Within EAM (force field), Pt3Ag2Cu (P-3m1) (-1% uniaxial strain along [11-20]) is found to have a lowest optical phonon at the zone centre (negative if imaginary) of 33.86 cm⁻¹.
Within PBEsol, Ca2SeS2 (#12) is found to have a lowest optical phonon at the zone centre (negative if imaginary) of 87.79 cm⁻¹.
Cs3Bi3Te2SSe3 (#8) was studied in HSE06, where its lowest optical phonon at the zone centre (negative if imaginary) equals 26.53 cm⁻¹.
Within MACE-MPA-0 (machine-learned potential), MnPtFe6 (#187) is found to have a lowest optical phonon at the zone centre (negative if imaginary) of 81.39 cm⁻¹.
Within PET-MAD-S 1.6 (machine-learned potential), rubidium hexafluorozirconate (#225) is found to have a lowest optical phonon at the zone centre (negative if imaginary) of -59.25 cm⁻¹.
Within PBEsol, ordered Mg0.25Zn0.75Se0.5Te0.5 (#156) is found to have a lowest optical phonon at the zone centre (negative if imaginary) of 28.15 cm⁻¹.
Within r²SCAN, Ca2CdSe3 (Immm) is found to have a lowest optical phonon at the zone centre (negative if imaginary) of -65.47 cm⁻¹.
Ba2AgCu (#160) (-1% equibiaxial strain in (11-20)) was studied in PBEsol, where its lowest optical phonon at the zone centre (negative if imaginary) equals 48.12 cm⁻¹.
Within r²SCAN, Sn2SiGe5 (Cm) (+2% biaxial strain in the (001) plane) is found to have a lowest optical phonon at the zone centre (negative if imaginary) of 52.54 cm⁻¹.
AuZn3 (#221) (at the lattice parameters of AuNi3) was studied in HSE06, where its lowest optical phonon at the zone centre (negative if imaginary) equals 132.4 cm⁻¹.
Ti3Nb3Ir2 (Pmm2) was studied in PBEsol, where its lowest optical phonon at the zone centre (negative if imaginary) equals 118.0 cm⁻¹, its electron-phonon coupling constant λ equals 0.421 and its electrons' mean free path at 300 K equals 4.174 nm.
Within SevenNet-l3i5 (machine-learned potential), LaYCN2O2 (#156) (pressurized to 5 GPa) is found to have a lowest optical phonon at the zone centre (negative if imaginary) of 101.6 cm⁻¹.
Within r²SCAN, RuCuBi2O6 (#146) (pressurized to 2 GPa) (remark: not the ground state) is found to have a lowest optical phonon at the zone centre (negative if imaginary) of 88.98 cm⁻¹.
SrGaAlS4 (P4/nbm) was studied in PBEsol, where its lowest optical phonon at the zone centre (negative if imaginary) equals 58.14 cm⁻¹, its mean electronic relative permittivity equals 5.211, its long-wavelength refractive index (mean over directions) equals 2.283 and its birefringence (extraordinary less ordinary index) equals 0.203.
Hf3CN2 (#71) was studied in MACE-MPA-0 (machine-learned potential), where its lowest optical phonon at the zone centre (negative if imaginary) equals 117.9 cm⁻¹.
CH2N4 (#1) (pressurized to 6 GPa) was studied in rVV10, where its lowest optical phonon at the zone centre (negative if imaginary) equals 149.1 cm⁻¹.
Experiment gives Ta2O5 (phase not stated) at ambient pressure an electronic permittivity of 4.8 and a refractive index of 2.27 (at 488 nm). Within PBEsol, B-tantala (pressurized to 6 GPa) is found to have a lowest optical phonon at the zone centre (negative if imaginary) of 84.00 cm⁻¹, a mean electronic relative permittivity of 5.760 and a long-wavelength refractive index (mean over directions) of 2.400.
Ti2Al3 (#83) was studied in PBEsol, where its lowest optical phonon at the zone centre (negative if imaginary) equals 186.3 cm⁻¹, its resistivity from phonons at 300 K (in the basal plane) equals 28.79 μΩ cm, its resistivity from phonons at 300 K (along c) equals 38.69 μΩ cm, its electron-phonon coupling constant λ equals 0.276 and its electrons' mean free path at 300 K equals 5.700 nm.
Within SevenNet-0 (machine-learned potential), Pb4SbBiO (I4mm) (remark: doubtful: it relaxed to a cell whose proportions differ from the given one's by over 8%) is found to have a lowest optical phonon at the zone centre (negative if imaginary) of -36.27 cm⁻¹.
Zr2CO (R-3m) was studied in LDA, where its lowest optical phonon at the zone centre (negative if imaginary) equals 186.6 cm⁻¹.
Within PBEsol, KNa2ZnH5 (#71) (-0.5% equibiaxial strain in (001)) is found to have a lowest optical phonon at the zone centre (negative if imaginary) of 86.96 cm⁻¹, a mean electronic relative permittivity of 4.488 and a long-wavelength refractive index (mean over directions) of 2.118.
Within PBEsol, Pt2RhZn (#25) is found to have a lowest optical phonon at the zone centre (negative if imaginary) of 79.17 cm⁻¹, an electron-phonon coupling constant λ of 0.637 and an electrons' mean free path at 300 K of 3.456 nm.
vanadium tetraphosphide (#15) (-0.8% equibiaxial strain in (100)) was studied in r²SCAN, where its lowest optical phonon at the zone centre (negative if imaginary) equals 163.8 cm⁻¹.
Ba2AgAuO4 (#12) was studied in SevenNet-l3i5 (machine-learned potential), where its lowest optical phonon at the zone centre (negative if imaginary) equals 35.47 cm⁻¹.